{"formula": "Co₃Pd₅O₈", "sg": "#166", "xc": "DFT (r2SCAN)", "cell volume V (hexagonal axes, 48 atoms) [Å³]": 517.4}